Crystal & Space group & Functional & Result \\
\hline
Ca4AgZn & P4/mmm & r2SCAN meta-GGA & unscreened plasma energy of free electrons 4.43 eV; least unscreened plasma energy over polarisations 4.29 eV; lowest plasmon 9.78 eV; plasmonic quality −ε1/ε2 at 633 nm 2.2; sunlight absorbed by an opaque piece 27 %; daylight through a 10 nm film 60 % \\
GaPaF$_6$ (gallium protactinium fluoride) & Fm$\bar{3}$m & r²SCAN shifted to the HSE06 gap & onset of direct absorption at 10 per μm 5.28 eV; direct absorption at 589 nm 0.00 per μm; efficiency of an ideal solar cell 0.5 μm thick by direct absorption 0.0 % \\